DFT results

Task: estimate the DFT (r2SCAN) result for W₂Nb₅Ta₅ in C2/m, no. 12.
Answer: EFG V_zz (W) 1.59 ×10²¹ V/m² and EFG asymmetry parameter η at the W site 0.83

Task: estimate the DFT (r2SCAN) result for Ir₃RhY₂P₄ in P4̄m2, no. 115.
Answer: EFG V_zz (Y) 0.48 ×10²¹ V/m², EFG asymmetry parameter η at the Y site 0.41, EFG V_zz (Rh) -7.47 ×10²¹ V/m² and EFG asymmetry parameter η at the Rh site 0.00

Task: estimate the DFT (r2SCAN) result for U₃CeTl₂O₁₂ in R3̄m, no. 166.
Answer: EFG V_zz (Tl) -5.10 ×10²¹ V/m², EFG asymmetry parameter η at the Tl site 0.00, EFG V_zz (Ce) 1.17 ×10²¹ V/m², EFG asymmetry parameter η at the Ce site 0.00, EFG V_zz (U) -26.5 ×10²¹ V/m² and EFG asymmetry parameter η at the U site 0.11

Q: What does DFT (r2SCAN) give for InPt₄Y₂Si₃ in P4̄m2, no. 115?
A: The EFG V_zz (Y) is 4.50 ×10²¹ V/m², the EFG asymmetry parameter η at the Y site is 0.32, the EFG V_zz (In) is -9.33 ×10²¹ V/m², the EFG asymmetry parameter η at the In site is 0.00, the In quadrupolar coupling constant C_Q (absolute value) is 174 MHz and the highest In NQR frequency is 29.0 MHz.

Task: estimate the DFT (r2SCAN) result for Zn₂Ag₄MgLa in R3̄m, no. 166.
Answer: EFG V_zz (La) -3.83 ×10²¹ V/m², EFG asymmetry parameter η at the La site 0.00, La quadrupolar coupling constant C_Q (absolute value) 19.1 MHz, highest La NQR frequency 4.09 MHz, EFG V_zz (Mg) 0.21 ×10²¹ V/m² and EFG asymmetry parameter η at the Mg site 0.00

Task: estimate the DFT (r2SCAN) result for CoFeZr₂ in P4/mmm, no. 123.
Answer: EFG V_zz (Zr) 0.03 ×10²¹ V/m², EFG V_zz (Fe) 0.53 ×10²¹ V/m², EFG asymmetry parameter η at the Fe site 0.00, EFG V_zz (Co) -0.55 ×10²¹ V/m², EFG asymmetry parameter η at the Co site 0.00 and Co quadrupolar coupling constant C_Q (absolute value) 5.59 MHz

Q: What does r2SCAN+rVV10 give for LaO in P6₃/m, no. 176?
A: The EFG V_zz (La) is 24.6 ×10²¹ V/m², the EFG asymmetry parameter η at the La site is 0.35, the La quadrupolar coupling constant C_Q (absolute value) is 122 MHz, the highest La NQR frequency is 25.9 MHz, the EFG V_zz (O) is 0.44 ×10²¹ V/m² and the EFG asymmetry parameter η at the O site is 0.27.

Q: What does DFT (r2SCAN) give for Ga₃Ir₄TaCa₂ in P4̄m2, no. 115?
A: The EFG V_zz (Ca) is -0.41 ×10²¹ V/m², the EFG asymmetry parameter η at the Ca site is 0.50, the Ca quadrupolar coupling constant C_Q (absolute value) is 0.408 MHz, the highest Ca NQR frequency is 0.085 MHz and the EFG asymmetry parameter η at the Ta site is 0.00.

Q: What does DFT (r2SCAN) give for SnTi₃ in Pm3̄n, no. 223?
A: The EFG V_zz (Ti) is -0.67 ×10²¹ V/m², the EFG asymmetry parameter η at the Ti site is 0.00, the Ti quadrupolar coupling constant C_Q (absolute value) is 3.99 MHz, the highest Ti NQR frequency is 0.854 MHz and the EFG V_zz (Sn) is 0.00 ×10²¹ V/m².

Q: What does DFT (r2SCAN) give for RuBa₃N₃ in P6₃/m, no. 176?
A: The EFG V_zz (Ba) is 10.8 ×10²¹ V/m², the EFG asymmetry parameter η at the Ba site is 0.05, the Ba quadrupolar coupling constant C_Q (absolute value) is 61.8 MHz, the highest Ba NQR frequency is 30.9 MHz, the EFG V_zz (Ru) is 2.78 ×10²¹ V/m² and the EFG asymmetry parameter η at the Ru site is 0.00.

Q: What does DFT (r2SCAN) give for Zn₂CuSr₂ in C2/m, no. 12?
A: The EFG V_zz (Cu) is 3.69 ×10²¹ V/m², the EFG asymmetry parameter η at the Cu site is 0.03, the Cu quadrupolar coupling constant C_Q (absolute value) is 19.6 MHz and the highest Cu NQR frequency is 9.82 MHz.

Q: What does DFT (r2SCAN) give for AlAu₄Cu₂Y in R3̄m, no. 166?
A: The EFG V_zz (Y) is -0.41 ×10²¹ V/m², the EFG asymmetry parameter η at the Y site is 0.00, the EFG V_zz (Cu) is 2.10 ×10²¹ V/m², the EFG asymmetry parameter η at the Cu site is 0.00, the Cu quadrupolar coupling constant C_Q (absolute value) is 11.2 MHz and the highest Cu NQR frequency is 5.60 MHz.